Calculated properties

band alignment in G0W0 (on r2SCAN's bands) run on ScAlO3 perovskite (space group Pnma), (121) surface (remark: about 0.5 eV less on a face of like energy) finished: E_vac − E_VBM (G0W0, lowest-energy surface) = 9.02 eV, depth of the G0W0 conduction band minimum below the vacuum level at the most stable surface = 1.31 eV